First-principles data

| crystal | symmetry | method | result |
|---|---|---|---|
| hexagonal La2RhSe | No. 194 | r2SCAN | cell volume 223.9 Å³; number of atoms in the cell 8 |
| orthorhombic Nb13In3 | No. 38 | r2SCAN | cell volume (Z = 2) 598.4 Å³; volume per atom 18.70 Å³ |
| rhombohedral PrBiSe2 | No. 166 | r²SCAN+rVV10 | cell volume (hexagonal axes) 407.2 Å³; number of atoms in the cell 12 |
| monoclinic CuMn2AsSe4 | No. 8 | MACE-MPA-0+D3(BJ) (machine-learned potential) | cell volume 362.7 Å³; number of formula units Z 2 |